r²SCAN+rVV10 predicts that CuMnInTe3 (Cm) has a magnetic moment per formula unit of 0.00 μB.
r2SCAN predicts that CdCl2-type cobalt dichloride has a net moment of 3.0 μB/formula unit.